At the r²SCAN+rVV10 with HSE06 band edges level, a W0.75Mo0.25Se2/WSSe van der Waals heterostructure shows an electron barrier from WSSe into W0.75Mo0.25Se2 of -0.265 eV.
According to DFT (r2SCAN), the 193Ir Mössbauer spectrum of Sc3Ir2Zn (P4/mmm, tetragonal) has an isomer shift at Ir nuclei with respect to a metallic Ir absorber of 1.28 mm/s.
According to DFT (r2SCAN), La2Ni2Al (Immm, orthorhombic) has an average imaginary part of the interband relative permittivity (800–2500 nm) of 42.
At the r²SCAN+rVV10 level, Rh(001) on PbWO4(101) (scheelite structure) (remark: this method failed a lab check: a work of adhesion's change between two substrates) shows an ideal work of separation of 1.02 J/m2, an adhesion work (no more than twice the surface energy of the metal) of 1.02 J/m2 and an angle of contact of 132 °.